Simulation summary

Task: estimate the HSE06 result for the point defect Rh_Al in melt-quenched amorphous Al₄₀O₆₀ (at.%) (⟨…⟩ over sites) (remark: this method missed its lab check; a learned potential made the glass).
Answer: vertical defect level above E_v, charge state -1 to 0 1.63 eV, vertical charge transition level below the CBM, charge -1 to 0 3.83 eV, vertical defect level above E_v, charge state -2 to -1 3.05 eV and vertical charge transition level below the CBM, charge -2 to -1 2.41 eV

Q: What does HSE06 give for nickel incorporated on the gallium site (Ni_Ga) in non-crystalline indium-gallium-zinc-oxygen (14.3 at.% In, 14.3 at.% Ga, 14.3 at.% Zn and 57.1 at.% O) (mean over sites) (remark: this method missed its lab check; a learned potential made the glass)?
A: The vertical defect level above E_v, charge state +1 to 0 is 1.66 eV, the vertical charge transition level below the CBM, charge +1 to 0 is 1.02 eV, the vertical defect level above E_v, charge state -1 to 0 is 0.49 eV and the vertical charge transition level below the CBM, charge -1 to 0 is 2.20 eV.

Task: estimate the HSE06 result for interstitial Mg in amorphous La2O3 (mean over sites) (remark: this method missed its lab check; a learned potential made the glass).
Answer: vertical defect level above E_v, charge state +1 to +2 2.64 eV, vertical charge transition level below the CBM, charge +1 to +2 2.12 eV, vertical defect level above E_v, charge state 0 to +1 2.95 eV and vertical charge transition level below the CBM, charge 0 to +1 1.77 eV

Q: What does HSE06 give for the point defect Tiᵢ in melt-quenched amorphous Zr₃₃.₃₃O₆₆.₆₇ (at.%) (⟨…⟩ over sites) (remark: this method missed its lab check; a learned potential made the glass)?
A: The vertical defect level above E_v, charge state +1 to +2 is 3.46 eV and the vertical charge transition level below the CBM, charge +1 to +2 is 1.77 eV.

Task: estimate the HSE06 result for the point defect Ce_La in melt-quenched amorphous La₁₈.₁₈Si₁₈.₁₈O₆₃.₆₄ (at.%) (⟨…⟩ over sites) (remark: this method missed its lab check; a learned potential made the glass; only 1 of 6 sites gave a value).
Answer: vertical defect level above E_v, charge state -1 to 0 4.61 eV and vertical charge transition level below the CBM, charge -1 to 0 1.56 eV

Q: What does HSE06 give for Al vacancy in amorphous Al3O3N (mean over sites) (remark: this method missed its lab check in oxides; a learned potential made the glass)?
A: The vertical defect level above E_v, charge state -1 to -2 is 3.33 eV, the vertical charge transition level below the CBM, charge -1 to -2 is 1.31 eV, the vertical defect level above E_v, charge state -2 to -1 is 0.55 eV, the vertical charge transition level below the CBM, charge -2 to -1 is 3.95 eV, the vertical defect level above E_v, charge state -2 to -3 is 3.78 eV and the vertical charge transition level below the CBM, charge -2 to -3 is 0.72 eV.